Computed values

Ac2SrK3O6 (C2/m, monoclinic) | r²SCAN | K 3p orbital occupancy per atom 5.9 | occupied K 3p band center relative to the Fermi level -12.58 eV | Ac 6d orbital occupancy per atom 1.2 | occupied Ac 6d band center relative to the Fermi level -1.56 eV | Ac 5f orbital occupancy per atom 0.5 | occupied Ac 5f band center relative to the Fermi level -1.02 eV
Cr2CuO4H (P-6m2, hexagonal) | r2SCAN+U | formation energy -1.82 eV/atom